Calculated properties

With r²SCAN+U, we obtain for CoGeAsO₆ in C2/c a m_e* (DOS) of 6.7 m_e, a conduction-band effective DOS at room temperature of 4.3e+20 cm^-3, an energy of the next same-spin conduction band above the lowest conduction band of 0.39 eV, a hole mass of 3.1 m_e, a m_h* (DOS) of 4.1 m_e and a N_v at room temperature of 2.1e+20 cm^-3. With DFT-r2SCAN, we obtain for monoclinic zirconium oxide a m_e* (DOS) of 2.9 m_e, a conduction-band effective DOS at room temperature of 1.3e+20 cm^-3, an E_CB2 − E_CB1 of 0.26 eV, a hole mass of 2.5 m_e, a m_h* (DOS) of 4.1 m_e and a N_v at room temperature of 2.1e+20 cm^-3. Calculations on the rubidium silver silicide Rb₃AgSi₄ in Pmmn with DFT-r2SCAN yield a m_e* (DOS) of 0.99 m_e, a conduction-band effective DOS at room temperature of 2.5e+19 cm^-3, an E_CB2 − E_CB1 of 0.00 eV, a hole mass of 0.59 m_e, a m_h* (DOS) of 4.4 m_e and a N_v at room temperature of 2.3e+20 cm^-3. Calculations on copper(III) fluoride in Im3̄ with DFT-r2SCAN yield a m_e* (DOS) of 13 m_e, a conduction-band effective DOS at room temperature of 1.1e+21 cm^-3, an energy of the next same-spin conduction band above the lowest conduction band of 0.00 eV, a hole mass of 13 m_e, a m_h* (DOS) of 23 m_e and a N_v at room temperature of 2.7e+21 cm^-3. Calculations on AgGeF5 in C2/c with DFT-r2SCAN yield a m_e* (DOS) of 0.53 m_e, a conduction-band effective DOS at room temperature of 9.7e+18 cm^-3, an E_CB2 − E_CB1 of 3.23 eV, a hole mass of 50 m_e, a m_h* (DOS) of 39 m_e and a N_v at room temperature of 6e+21 cm^-3. With DFT-r2SCAN, we obtain for the lanthanum yttrium oxide LaY₃O₆ in Ia3̄ a m_e* (DOS) of 0.57 m_e, a conduction-band effective DOS at room temperature of 1.1e+19 cm^-3, an E_CB2 − E_CB1 of 0.12 eV, a hole mass of 3.3 m_e, a m_h* (DOS) of 9.0 m_e and a N_v at room temperature of 6.8e+20 cm^-3. With r²SCAN+rVV10, we obtain for the potassium silver antimonide K₂AgSb in Cmcm a m_e* (DOS) of 0.51 m_e, a conduction-band effective DOS at room temperature of 9.2e+18 cm^-3, an E_CB2 − E_CB1 of 0.22 eV, a hole mass of 2.0 m_e, a m_h* (DOS) of 1.9 m_e and a N_v at room temperature of 6.7e+19 cm^-3. Calculations on the lithium magnesium plutonium sulfide Li₂MgPuS₄ in P2/m with DFT-r2SCAN yield a m_e* (DOS) of 17 m_e, a conduction-band effective DOS at room temperature of 1.8e+21 cm^-3, an energy of the next same-spin conduction band above the lowest conduction band of 0.00 eV, a hole mass of 4.5 m_e, a m_h* (DOS) of 5.6 m_e and a N_v at room temperature of 3.3e+20 cm^-3.